Simulation summary

With r²SCAN, we obtain for AsP2Se3Y6 [C2/m, no. 12] a Fermi-level density of states of 0.33 per eV per atom.
Calculations on Co4Ir3 [Immm, no. 71] with LDA yield a net spin moment of 0.39 Bohr magnetons per atom.
With r²SCAN, we obtain for SrTm2O4 [Pnma] (remark: without LO-TO splitting) a highest optical phonon frequency at Γ of 626 1/cm.
With r²SCAN+rVV10, we obtain for a-Ti0.51Ba0.3Ge0.11Si0.08Ox (remark: a learned potential made the glass) a gravimetric density of 4.318 g/cc, a tensile modulus of 72.682 GPa, an average cation coordination of 5.910, an avg. bond length of 2.257 Å and a formation energy relative to the pure elements of -3.160 eV/atom.
With r²SCAN, we obtain for B2Ca2Rh5Sb [P4/mbm, no. 127] (remark: metallic, and in good metals electrons carry most of the heat) a bulk modulus divided by modulus of rigidity of 2.63, a longitudinal sound velocity of 5.33 km s⁻¹, a transverse speed of sound of 2.68 km s⁻¹, an average sound velocity of 3.00 km s⁻¹, a TD of 366 K and a minimum lattice thermal conductivity of 1.0 W m⁻¹ K⁻¹.
Calculations on PuI3 [Cmcm] with r²SCAN+rVV10 shifted to the HSE06 gap yield a RI (long-wavelength limit) of 2.30, a high-frequency relative permittivity of 5.29, an index of refraction at 589 nm of 2.61, a static electronic birefringence of 0.183, a Δn at 589 nm of 0.371 and a direct absorption onset at α = 1 μm⁻¹ of 2.01 eV.
With r²SCAN, we obtain for BCoIr2Sc [P4/mmm, no. 123] a Sc local moment of -0.12 μ_B, a Co local moment of 1.54 μ_B, an Ir local moment of 0.11 μ_B and a B local moment of -0.03 μ_B.
Calculations on La2Pt2O7 [Fd-3m] with r²SCAN yield a shear modulus μ of 78 GPa and a tensile modulus of 206 GPa.
Calculations on strontium tellurate (SrTeO4) [Pbcn, no. 60] (600 K) with r²SCAN yield an ω at 50% κph accumulation (100 nm grains) of 58 1/cm and an ω at 90% κph accumulation (100 nm grains) of 337 1/cm.
With r²SCAN, we obtain for potassium heptafluoroprotactinate(V) (K2PaF7) [C2/c, no. 15] an rms atomic displacement of potassium per Cartesian direction at 0 K of 0.064 Å, an rms atomic displacement of protactinium per Cartesian direction at 0 K of 0.031 Å and an rms atomic displacement of fluorine per Cartesian direction at 0 K of 0.069 Å.
With r²SCAN+rVV10, we obtain for a PbBi2Te4/MoS2 heterobilayer an Eb of 15.5 meV Å⁻², an interfacial distance of 3.48 Å and an interface dipole barrier of -0.0981 eV.
With r²SCAN+rVV10, we obtain for BaCaPd [Pmma, no. 51] a distance between nearest palladium atoms of 2.90 Å, a shortest Ca–Pd bond length of 3.00 Å and a shortest Ba–Pd bond length of 3.19 Å.